Crystal, Space group, System, Method, Surface ionization energy [eV]
Ag2CdSiSeTe3, "Cm, No. 8", "(010)-oriented surface, thickness t = 4.4 Å", HSE06, 5.7
half-Heusler LiCaP, F-43m, (110) surface, r2SCAN, 4.1
Ga2PAs, P21/m, "(010) surface, 5.9 Å film", PBEsol, 4.8
TlCu2TaS4, Ama2, (010) surface, r2SCAN, 5.2